Simulation summary

hexagonal MgBe₃SiP₄ (P6₃mc, #186) | r2SCAN | magnetic moment per formula unit 0.00 μB
hexagonal ScMnSi (P-62m, #189) | r2SCAN | magnetic moment per formula unit 0.00 μB
hexagonal EuNi₅ (P6/mmm, #191) | r2SCAN | magnetic moment per formula unit 4.34 μB
tetragonal CrIr₄Rh₂Pd (P-4m2, #115) | LDA (remark: doubtful) | magnetic moment per formula unit 0.44 μB